Rb2TeS4 (space group C2/m) / r²SCAN+rVV10 / n-type DOS effective mass 1.5 m₀ / effective DOS N_c (T = 300 K) 4.7e+19 per cm³ / energy of the next conduction band above the lowest one 0.21 eV / hole effective mass 1.1 m₀ / hole DOS mass m_dh 4.6 m₀ / effective density of states in the valence band at 300 K 2.5e+20 per cm³
Ca2Rh2As (space group Fdd2) / r2SCAN meta-GGA / enthalpy of formation -0.8 eV atom⁻¹
GaAl2Te3 (space group C2/m) / HSE06 + SOC / intrinsic thermopower along the most conductive direction at 900 K -28 μV K⁻¹ / 900 K undoped thermopower along the axis of second-highest σ -686 μV K⁻¹ / thermopower S at 900 K (undoped, direction of third-highest electrical conductivity) -100 μV K⁻¹
YSc4Ir5 (space group #123) / r2SCAN meta-GGA / N(E_F) with SOC 0.30 per eV per atom / cohesive energy including spin-orbit coupling 6.24 eV atom⁻¹